First-principles data

compound & space group & method & result \\
\hline
ZrTiO4 & P2/c & HSE06 & unit-cell volume 126.1 Å³; number of atoms in the cell 12 \\
Li-Rh-Al compound Li₂RhAl & F4̄3m, cubic & SCAN+rVV10 & unit cell volume (16 atoms) 206.8 Å³; volume per atom 12.92 Å³ \\
BaSrZn & P4/nmm & rev-vdW-DF2 & cell volume V (6 atoms) 231.5 Å³ \\
calcium lutetium tin oxide CaLu₂SnO₆ & R3, rhombohedral & SevenNet-0 (machine-learned potential) & volume of the conventional unit cell (hexagonal axes) 411.6 Å³; number of formula units Z 3; volume per atom 13.72 Å³ \\
nickel iridium aluminum silicide Ni₈IrAl₈Si₂ & R3m, rhombohedral & r2SCAN & unit cell volume (hexagonal axes) 698.2 Å³; number of atoms in the cell 57 \\
Ca-Cd-Zn compound CaCd₄Zn₂ & I4/mmm, tetragonal & N12 & unit-cell volume (14 atoms) 288.9 Å³ \\
Hf-Ir compound HfIr & P4/mmm, tetragonal & PET-MAD-S 1.6 (machine-learned potential) & conventional cell volume 34.58 Å³; number of atoms in the cell 2 \\
Nb-Mo compound Nb₅Mo₃ & Cmmm, orthorhombic & r2SCAN & unit cell volume 271.5 Å³; number of formula units Z 2 \\
lutetium tantalum oxide LuTaO₄ & P4̄m2, tetragonal & PET-OMAD-S (machine-learned potential) & cell volume V 66.52 Å³; number of formula units Z 1 \\
Co-Pd-Pt compound Co₂Pd₅Pt & I4/mmm, tetragonal & r2SCAN & volume of the conventional unit cell 228.8 Å³; number of formula units Z 2; volume per atom 14.30 Å³ \\
copper silver zinc bromide CuAgZnBr₄ & P222, orthorhombic & BLYP+U & unit-cell volume (Z = 1) 222.3 Å³ \\
epsilon-Ag₂V₄O₁₁ & C2/m, monoclinic & r2SCAN+U & volume of the unit cell (34 atoms) 418.9 Å³; volume per atom 12.32 Å³ \\
strontium zinc tungsten oxide Sr₂ZnWO₆ & P2₁/c, monoclinic & PBE0 & volume of the conventional unit cell 250.0 Å³; number of atoms in the cell 20 \\
Ba-Au-Zn compound Ba₃Au₃Zn₂ & Cmcm, orthorhombic & r2SCAN & unit-cell volume (32 atoms) 947.5 Å³ \\
yttrium scandium oxide YSc₃O₆ & Ia3̄, cubic & r2SCAN+rVV10 & unit cell volume (80 atoms) 1003 Å³; volume per atom 12.54 Å³ \\
indium oxide In₃O₄ & P1̄, triclinic & r2SCAN & conventional cell volume (Z = 9) 861.8 Å³ \\